Formula	Symmetry	System	Method	Remark	Result
C40 NbSi2	P6222, #180	dilute V impurity	r2SCAN	it replaces Nb	solution energy referenced to the solute chemical potential at saturation 0.29 eV; solute misfit volume -5.5 Å³ per solute atom
B20 CoSi	-	dilute Sc impurity	r2SCAN	it replaces Si	solution energy referenced to the solute chemical potential at saturation 1.88 eV; solute misfit volume 8.7 Å³ per solute atom
NbCrGe	P-62m, #189	dilute As impurity	r2SCAN	it replaces Ge	solution energy referenced to the solute chemical potential at saturation 0.29 eV; solute misfit volume 0.4 Å³ per solute atom
Ca2W2N5	C2/m	dilute O solute on N's site	r2SCAN	-	solution energy referenced to the solute chemical potential at saturation 1.24 eV; solute misfit volume -1.3 Å³ per solute atom
zeta-Fe2N-type W2C	-	dilute As impurity	r2SCAN	it replaces W	solution energy referenced to the solute chemical potential at saturation 3.91 eV; solute misfit volume 3.8 Å³ per solute atom
Sc3Fe2Si3	Cmcm	dilute Cr solute	r2SCAN	it replaces Fe	solution energy referenced to the solute chemical potential at saturation 0.32 eV; solute misfit volume 5.5 Å³ per solute atom; μ_solute 2.6 μ_B
orthorhombic Cu3Ge	-	dilute As impurity	r2SCAN	it replaces Ge	solution energy referenced to the solute chemical potential at saturation 0.31 eV; solute misfit volume 1.8 Å³ per solute atom
Ti5MoN6	C2/m, #12	dilute Cu impurity	r2SCAN	it replaces Ti	solution energy referenced to the solute chemical potential at saturation 1.40 eV; solute misfit volume 0.2 Å³ per solute atom
Y2Ir2O7	Fd-3m	dilute Al solute	r2SCAN	it replaces Ir	solution energy referenced to the solute chemical potential at saturation 0.51 eV; solute misfit volume -4.6 Å³ per solute atom
Ru4Al3B2	P4/mmm, #123	dilute O at the B position (OB)	r2SCAN	-	solution energy referenced to the solute chemical potential at saturation 4.81 eV; solute misfit volume 5.3 Å³ per solute atom
Ta2GaC MAX phase	P63/mmc, #194	dilute Si impurity	r2SCAN	it replaces Ga	solution energy referenced to the solute chemical potential at saturation 0.73 eV; solute misfit volume -1.0 Å³ per solute atom
ZrNi2Zn20	Fd-3m	dilute S solute	r2SCAN	it replaces Zn	solution energy referenced to the solute chemical potential at saturation 2.19 eV; solute misfit volume 7.6 Å³ per solute atom
Bi8Se9	R-3m, #166	dilute Si impurity	r2SCAN+rVV10	it replaces Bi	solution energy referenced to the solute chemical potential at saturation 1.21 eV; solute misfit volume -15.2 Å³ per solute atom
YbPdIn2	Cmcm	dilute Cu solute	r2SCAN	it replaces Pd	solution energy referenced to the solute chemical potential at saturation 0.07 eV; solute misfit volume -2.8 Å³ per solute atom
Ni3N	P6322, #182	dilute Al impurity	r2SCAN	it replaces Ni	solution energy referenced to the solute chemical potential at saturation 2.38 eV; solute misfit volume 2.6 Å³ per solute atom
tetragonal Zr2Cu	-	dilute Mn impurity	r2SCAN	it replaces Cu	solution energy referenced to the solute chemical potential at saturation 0.68 eV; solute misfit volume 2.7 Å³ per solute atom; μ_solute 3.5 μ_B
L12 CrPt3	Pm-3m, #221	dilute Si impurity	r2SCAN	it replaces Pt	solution energy referenced to the solute chemical potential at saturation 1.04 eV; solute misfit volume -2.2 Å³ per solute atom
epsilon-Ag3Sn	Pmmn	dilute Se solute	r2SCAN	it replaces Sn	solution energy referenced to the solute chemical potential at saturation 0.92 eV; solute misfit volume -0.7 Å³ per solute atom